{"formula": "TaTi", "sg": "Pm-3m", "case": "1 + 1 superlattice", "xc": "PBEsol+DMFT", "electronic heat capacity coefficient γ [mJ/(mol K²)]": 12.066}
{"formula": "Ba2Nb3O8", "sg": "C2/m, #12", "case": "at the lattice parameters of Ba2Ir3O8", "xc": "PBEsol+DMFT", "electronic heat capacity coefficient γ [mJ/(mol K²)]": 18.04}
{"formula": "Pd3Co2In2", "sg": "C2/m, #12", "case": "-3% isotropic strain within the (100) plane", "xc": "PBEsol+DMFT", "electronic heat capacity coefficient γ [mJ/(mol K²)]": 71.40}
{"formula": "Co6SiSb", "sg": "P4/mmm, #123", "case": "-2.25% strain along [001], no Poisson relaxation", "xc": "PBEsol+DMFT", "electronic heat capacity coefficient γ [mJ/(mol K²)]": 55.152}
{"formula": "ScHfIrRh", "sg": "F-43m, #216", "xc": "PBEsol+DMFT", "electronic heat capacity coefficient γ [mJ/(mol K²)]": 5.968}
{"formula": "LaCuCoP2", "sg": "I-4m2", "case": "(100) surface, 5.9 Å film", "xc": "PBEsol+DMFT", "electronic heat capacity coefficient γ [mJ/(mol K²)]": 11.675}
{"formula": "CaVO2H", "sg": "P4/mmm, #123", "xc": "PBEsol+DMFT", "electronic heat capacity coefficient γ [mJ/(mol K²)]": 27.785}
{"formula": "ZrFeRhGa", "sg": "F-43m, #216", "case": "-0.75% isotropic strain within the (001) plane", "xc": "PBEsol+DMFT", "electronic heat capacity coefficient γ [mJ/(mol K²)]": 1.608}
{"formula": "Hf3NbPd8", "sg": "C2/m", "case": "on the lattice of NbV3Pd8", "xc": "PBEsol+DMFT", "electronic heat capacity coefficient γ [mJ/(mol K²)]": 17.09}
{"formula": "YCo2Zn", "sg": "R3m, #160", "xc": "PBEsol+DMFT", "electronic heat capacity coefficient γ [mJ/(mol K²)]": 41.96}
{"formula": "NbNi7", "sg": "Fm-3m, #225", "xc": "PBEsol+DMFT", "electronic heat capacity coefficient γ [mJ/(mol K²)]": 42.784}
{"formula": "Sr2Fe2MnCoSi4", "sg": "C222", "xc": "PBEsol+DMFT", "electronic heat capacity coefficient γ [mJ/(mol K²)]": 40.40}
{"formula": "CoNi2Cu3Zn3Al3", "sg": "Cmm2, #35", "xc": "PBEsol+DMFT", "electronic heat capacity coefficient γ [mJ/(mol K²)]": 17.45}
{"formula": "Nb4W3", "sg": "C2/m", "xc": "PBEsol+DMFT", "electronic heat capacity coefficient γ [mJ/(mol K²)]": 11.011}
{"formula": "MAX-phase V2GaC", "xc": "PBEsol+DMFT", "electronic heat capacity coefficient γ [mJ/(mol K²)]": 6.760}
{"formula": "LaCoRhPt3", "sg": "Imma", "xc": "PBEsol+DMFT", "remark": "not the ground state", "electronic heat capacity coefficient γ [mJ/(mol K²)]": 40.416}
{"formula": "CoRh3Bi4P4", "sg": "P1", "case": "-3% biaxial strain in the (100) plane", "xc": "PBEsol+DMFT", "electronic heat capacity coefficient γ [mJ/(mol K²)]": 4.96}
{"formula": "HfZrCo2Zn", "sg": "Imm2", "xc": "PBEsol+DMFT", "electronic heat capacity coefficient γ [mJ/(mol K²)]": 11.570}
{"formula": "Fe", "sg": "Fm-3m", "case": "+3.6% shear strain between [001] and [110]", "xc": "PBEsol+DMFT", "electronic heat capacity coefficient γ [mJ/(mol K²)]": 7.301, "lab value": "unstrained Fe (α, Im-3m): Sommerfeld coefficient 4.9 mJ/(mol K²)"}
{"formula": "BaTiAs2", "sg": "P63/mmc", "xc": "PBEsol+DMFT", "electronic heat capacity coefficient γ [mJ/(mol K²)]": 2.292}
{"formula": "Sr2NbO4", "sg": "I4/mmm, #139", "case": "uniaxial strain ε = +1% along [110]", "xc": "PBEsol+DMFT", "electronic heat capacity coefficient γ [mJ/(mol K²)]": 12.838}
{"formula": "LaIr3Rh2", "sg": "P6/mmm, #191", "xc": "PBEsol+DMFT", "electronic heat capacity coefficient γ [mJ/(mol K²)]": 18.090}
{"formula": "Sn2TiTe6", "sg": "C2/m, #12", "xc": "PBEsol+DMFT", "electronic heat capacity coefficient γ [mJ/(mol K²)]": 14.877}
{"formula": "Pd5BiSe2", "sg": "I4/mmm, #139", "xc": "PBEsol+DMFT", "electronic heat capacity coefficient γ [mJ/(mol K²)]": 9.120}